Within r2SCAN+rVV10, a-Ge26As15Se59 (at.%) (remark: a learned potential made the glass) is found to have a vibrational specific heat (harmonic, T = 500 K) of 0.318 J/g·K and a vibrational specific heat (harmonic, T = 600 K) of 0.320 J/g·K.